With SCAN, we obtain for BiPSe4 (space group Cm) a unit cell volume (12 atoms) of 368.5 Å³.
With r2SCAN, we obtain for Ce2AgO2Se2 (space group P-4m2) a volume of the conventional unit cell (7 atoms) of 140.2 Å³.
With PET-MAD-S 1.6 (machine-learned potential), we obtain for tungsten trisulphide (space group Pm-3m) a conventional cell volume (Z = 1) of 101.3 Å³ and a volume per atom of 25.33 Å³.
Calculations on SrPbTiSnO6 (space group F-43m) with PBE yield a unit cell volume of 526.5 Å³, a number of atoms in the cell of 40 and a volume per atom of 13.16 Å³.
Calculations on NbMnSb (space group F-43m) with PBE yield a volume of the unit cell (12 atoms) of 222.0 Å³ and a volume per atom of 18.50 Å³.
With PBEsol, we obtain for cesium hexafluoroosmate(V) (space group R-3m) a unit-cell volume (hexagonal axes, 24 atoms) of 444.0 Å³ and a volume per atom of 18.50 Å³.
Calculations on Ba2HfZrO6 (space group Fm-3m) with PBEsol yield a cell volume V (40 atoms) of 577.7 Å³.
With MS-PBEl, we obtain for CdPt (space group P4/mmm) a conventional cell volume of 33.77 Å³ and a number of formula units Z of 1.
With r2SCAN, we obtain for IrPdGe2 (space group Pmc21) a conventional cell volume (8 atoms) of 127.0 Å³.
Calculations on Ti2Co2Ir2ZnIn (space group P-4m2) with r2SCAN yield a unit-cell volume of 113.7 Å³ and a number of atoms in the cell of 8.
Calculations on CsBe4As3 (space group P4/mmm) with CHGNet 0.3.0 (machine-learned potential) yield a volume of the unit cell of 149.9 Å³, a number of formula units Z of 1 and a volume per atom of 18.74 Å³.
With SevenNet-l3i5 (machine-learned potential), we obtain for SrHOCl (space group P63mc) a unit cell volume of 153.7 Å³, a number of atoms in the cell of 8 and a volume per atom of 19.21 Å³.
Calculations on NaCa2LaO4 (space group P2/m) with r2SCAN yield a cell volume of 117.6 Å³, a number of formula units Z of 1 and a volume per atom of 14.70 Å³.
Calculations on BiPtI (space group P3m1) with r²SCAN+D4 yield a unit cell volume (Z = 1) of 85.98 Å³.
With PET-MAD-S 1.6 (machine-learned potential), we obtain for MoW6 (space group C2/m) a volume of the conventional unit cell (Z = 2) of 222.7 Å³.
With r²SCAN+U, we obtain for Cu3Co2AlO6 (space group P-3m1) a cell volume V (Z = 1) of 118.4 Å³.